DFT results

Within phonons alone in r2SCAN, at 300 K, Sc<sub>6</sub>As<sub>3</sub>Se<sub>2</sub> in C2/m, monoclinic (spin-orbit: if heavy) is found to have a phonon-limited electrical resistivity at room temperature (r2SCAN, including any spin-orbit correction) of 34.79 micro-ohm cm and an electronic mean free path ℓ at room temperature from r²SCAN, with any spin–orbit coupling correction included of 6.7 nm.

Within the Boltzmann equation for a metal (on r2SCAN's electron-phonon coupling, with PBEsol's spin-orbit correction), PdAgAu in I4<sub>1</sub>/amd, tetragonal (spin-orbit: if heavy) is found to have a phonon-limited electrical resistivity at room temperature (r2SCAN, including any spin-orbit correction) of 3.71 micro-ohm cm, a lowest principal value of ρ<sub>e</sub>-ph at room temperature from r2SCAN with any correction for spin-orbit interaction of 3.36 micro-ohm cm, a resistivity anisotropy ρ<sub>max</sub>/ρ<sub>min</sub> (r2SCAN, with any spin-orbit correction) of 1.39, an electronic mean free path ℓ at room temperature from r²SCAN, with any spin–orbit coupling correction included of 43.8 nm, a Drude transport lifetime τ<sub>tr</sub> at room temperature of 47.9 fs and an electrical resistivity of a square nanowire 8 nm wide at room temperature (r2SCAN, with any SOC correction) of 23.2 micro-ohm cm.

Within the Boltzmann equation for a metal (on r2SCAN's electron-phonon coupling, with PBEsol's spin-orbit correction), Sc<sub>7</sub>As<sub>4</sub>Te<sub>3</sub> in R-3m, rhombohedral (spin-orbit: if heavy) is found to have a phonon-limited electrical resistivity at room temperature (r2SCAN, including any spin-orbit correction) of 25.83 micro-ohm cm, a lowest principal value of ρ<sub>e</sub>-ph at room temperature from r2SCAN with any correction for spin-orbit interaction of 17.35 micro-ohm cm, a resistivity anisotropy ρ<sub>max</sub>/ρ<sub>min</sub> (r2SCAN, with any spin-orbit correction) of 63.67, an electronic mean free path ℓ at room temperature from r²SCAN, with any spin–orbit coupling correction included of 9.1 nm, a r2SCAN Drude scattering time τ of electrons at room temperature, including any SOC correction of 19.4 fs and an electrical resistivity of a square nanowire 8 nm wide at room temperature (r2SCAN, with any SOC correction) of 28.6 micro-ohm cm.

Within phonons alone in r2SCAN, at 300 K, Zr<sub>2</sub>MoN<sub>2</sub> in I4/mmm, tetragonal (spin-orbit: if heavy) is found to have a phonon-limited electrical resistivity at room temperature (r2SCAN, including any spin-orbit correction) of 19.74 micro-ohm cm and an electronic mean free path ℓ at room temperature from r²SCAN, with any spin–orbit coupling correction included of 6.8 nm.